Calculated properties

When CuNi₂O₄ [Fd3̄m, cubic] is calculated with GGA-PBEsol, the unit cell volume (56 atoms) is 530.8 Å³.
We ran GGA-PBEsol on Ni₅Pd₃Ag₂ [C2, monoclinic] (remark: doubtful: it relaxed to a cell whose proportions differ from the given one's by over 8%) and found that its unit cell volume is 259.7 Å³ and its number of atoms in the cell is 20.